First-principles data

Crystal	Space group	Case	Theory	Remark	Result
strontium bismuth telluride (SrBi$_{2}$Te$_{4}$)	Cmcm, #63	-	r2SCAN+rVV10	-	CBM effective mass 0.20 m0
lanthanum zinc oxide (La$_{2}$ZnO$_{4}$)	C2/m, #12	-	DFT (r2SCAN)	-	convex hull distance ΔE$_{hull}$ 47 meV/atom; E$_{coh}$ 6.01 eV/atom; mass density 5.73 g/cm^3
scandium hafnium gallium carbide (Sc$_{2}$HfGaC)	P4/mmm, #123	-	DFT (r2SCAN)	-	mean Bader effective charge Q$_{B}$ of Sc 1.52 e; mean Bader effective charge Q$_{B}$ of Hf 1.37 e; mean Bader effective charge Q$_{B}$ of Ga -2.03 e; mean Bader effective charge Q$_{B}$ of C -2.39 e
C15H16O2	P21	-	r2SCAN + SOC	-	spin splitting ΔE$_{VB}$ 0.00 meV; spin-splitting energy ΔE (CB) 0.00 meV
Ba2 O1 Te1	P4/nmm, #129	-	r2SCAN+rVV10	-	shear modulus G 18.1 GPa; Young's modulus E 47.2 GPa; lateral contraction ratio ν 0.31; mass density 5.48 g/cm^3; hydrostatic bulk modulus 40.4 GPa; universal anisotropy index (5G_V/G$_{R}$ + K$_{V}$/K$_{R}$ − 6) 2.2
Ag2AsPSe4	P1	-	r2SCAN and r2SCAN+rVV10	signs depend on the cell's orientation	electro-optic coefficient r$_{52}$ -2.02 pm/V; electro-optic coefficient r$_{41}$ -1.92 pm/V; electro-optic coefficient r$_{33}$ -1.55 pm/V; electro-optic coefficient r$_{31}$ -1.47 pm/V; electro-optic coefficient r$_{51}$ 1.31 pm/V; electro-optic coefficient r$_{61}$ -1.10 pm/V
Ga2 S2 Se1	Cc, #9	-	DFT (r2SCAN)	-	hydrostatic pressure coefficient of the energy gap 70.3 meV/GPa; computed band gap volume deformation potential -2.51 eV; computed derivative of the smallest direct gap with respect to ln V -2.51 eV; hydrostatic bulk modulus 35.7 GPa
a-SiB$_{3}$ (density 2.494 g/cm³)	-	-	r2SCAN+rVV10	a learned potential made the glass; this method failed its lab check; its conductivities tend to be low	AF thermal conductivity at 600 K 1.21 W/m-K
lanthanum iridium silicide (La$_{3}$Ir$_{3}$Si$_{7}$)	Amm2, #38	-	DFT (r2SCAN)	-	per-atom electron population of the occupied Si(3p) states 2.7; barycentre of the filled part of the Si 3p band referenced to the Fermi energy -3.72 eV
scheelite-type CaMoO$_{4}$	I4$_{1}$/a, #88	-	DFT (r2SCAN)	-	net spin moment 0.00 Bohr magnetons per atom
Ba2SmInS5	Cmc21	-	r2SCAN+rVV10	-	CBM effective mass 0.34 m0
Ta2PtCu	Pmm2	-	DFT (r2SCAN)	-	mean ε2 over 800–2500 nm (interband only, no Drude term) 35
PtS	P42/m	P on S's site	r2SCAN with HSE06 band edges	-	transition level ε(0/-1) measured from the VBM 0.06 eV; transition level ε(0/-1) measured down from the CBM 1.20 eV
C$_{2}$H$_{18}$N$_{18}$	P$\bar{1}$, #2	-	r2SCAN+rVV10	-	electron effective mass along a direction 3° from [100] 4.2 m0; m$_{e}$* at 18° from b 35 m0
F5 K3 Np1 O2	I4$_{1}$/amd, #141	-	DFT (r2SCAN)	-	minimum Np–O interatomic distance 1.80 Å; minimum Np–F interatomic distance 2.23 Å; minimum K–F interatomic distance 2.49 Å
Be5 Se2 Te3	I$\bar{4}$m2, #119	at 300 K	DFT (r2SCAN)	-	κ$_{L}$ 35 W/m-K; isotope-pure lattice thermal conductivity (LTC) 48 W/m-K; κ$_{ph}$ with boundary scattering for 100 nm grains 15 W/m-K; phononic thermal diffusivity 21 mm²/s; volumetric heat capacity at constant volume 1.67 MJ/(m³ K); heat-capacity-weighted phonon–phonon linewidth in per cent of frequency 0.37